Task: estimate the HSE06 hybrid DFT result for orthorhombic Fr2ZnCdAs2 in Amm2, No. 38.
Answer: unit-cell volume 414.5 Å³ and number of formula units Z 2